Ba2Pd3P in Pmm2 by DFT (r2SCAN) -> energy above the convex hull 95 meV per atom, cohesive energy 4.08 eV atom⁻¹, electronic density of states at the Fermi level N(EF) 0.44 per eV per atom, band-structure Sommerfeld coefficient γ_band 6.30 mJ/(mol K²), ρ 6.83 g/cm3
orthorhombic GdSb2 in Cmce, no. 64 by r2SCAN+rVV10 -> energy above the convex hull 14 meV per atom, cohesive energy 4.18 eV atom⁻¹, electronic density of states at the Fermi level N(EF) 0.25 per eV per atom, band-structure Sommerfeld coefficient γ_band 1.77 mJ/(mol K²), ρ 7.95 g/cm3, spin-orbit-corrected formation energy per atom -0.893 eV atom⁻¹
FeCoRhGa in F-43m by DFT (r2SCAN) -> energy above the convex hull 68 meV per atom, cohesive energy 4.82 eV atom⁻¹, electronic density of states at the Fermi level N(EF) 0.19 per eV per atom, band-structure Sommerfeld coefficient γ_band 1.80 mJ/(mol K²), ρ 9.47 g/cm3
tetragonal Rh2HfAl in I4/mmm, no. 139 by DFT (r2SCAN) -> energy above the convex hull 0.0 meV per atom, cohesive energy 6.30 eV atom⁻¹, electronic density of states at the Fermi level N(EF) 0.27 per eV per atom, band-structure Sommerfeld coefficient γ_band 2.56 mJ/(mol K²), ρ 11.14 g/cm3, spin-orbit-corrected formation energy per atom -1.097 eV atom⁻¹
monoclinic AgPdO(AsO4) in C2/c, no. 15 by DFT (r2SCAN) -> energy above the convex hull 58 meV per atom, cohesive energy 3.75 eV atom⁻¹, electronic density of states at the Fermi level N(EF) 0.14 per eV per atom, band-structure Sommerfeld coefficient γ_band 2.64 mJ/(mol K²), ρ 6.24 g/cm3
orthorhombic Hf2RhIr in Pmmn, no. 59 by DFT (r2SCAN) -> energy above the convex hull 75 meV per atom, cohesive energy 7.27 eV atom⁻¹, electronic density of states at the Fermi level N(EF) 0.66 per eV per atom, band-structure Sommerfeld coefficient γ_band 6.24 mJ/(mol K²), ρ 15.62 g/cm3, spin-orbit-corrected formation energy per atom -0.959 eV atom⁻¹
monoclinic YNi3Cu9 in C2/m, no. 12 by DFT (r2SCAN) -> energy above the convex hull 30 meV per atom, cohesive energy 4.18 eV atom⁻¹, electronic density of states at the Fermi level N(EF) 0.45 per eV per atom, band-structure Sommerfeld coefficient γ_band 13.8 mJ/(mol K²), ρ 8.51 g/cm3
tetragonal LaRhCuSn2 in P4/nmm, no. 129 by DFT (r2SCAN) -> energy above the convex hull 30 meV per atom, cohesive energy 4.60 eV atom⁻¹, electronic density of states at the Fermi level N(EF) 0.47 per eV per atom, band-structure Sommerfeld coefficient γ_band 5.50 mJ/(mol K²), ρ 8.37 g/cm3, spin-orbit-corrected formation energy per atom -0.645 eV atom⁻¹